DFT results

Mn2YGe2(103) surface (I4/mmm)
functional: r2SCAN
electron work function: 3.92 eV

K3ErSi3O8(OH)2 (Pnma)
functional: r2SCAN shifted to the HSE06 gap
remark: 4f levels left out
photon energy at which the direct absorption coefficient reaches 1 μm⁻¹: 7.14 eV
calculated excess of the optical onset over the energy gap: 0.60 eV
photon energy at which the direct absorption coefficient reaches 10 μm⁻¹: 8.24 eV
optical absorption coefficient for vertical transitions at a wavelength of 589 nm: 0.00 per μm
limiting efficiency of a 0.5-micrometre-thick solar cell based on the direct absorption spectrum: 0.0 %